{"formula": "zincblende CdTe", "case": "copper–vacancy pair moving on the cadmium sublattice, -3 charge state", "xc": "DFT-r2SCAN", "remark": "The guest and the vacancy have formal charges of one sign, so they may repel, and be kept together only by the definition", "migration barrier in all three dimensions [eV]": 1.00, "highest solute-jump saddle-point energy E_sp [eV]": 1.00}
{"formula": "4H-SiC", "case": "magnesium diffusing interstitially, +2 charge state", "xc": "RPA+ on r²SCAN's orbitals", "remark": "this method missed its lab check", "(0 0 1) in-plane migration barrier [eV]": 2.72}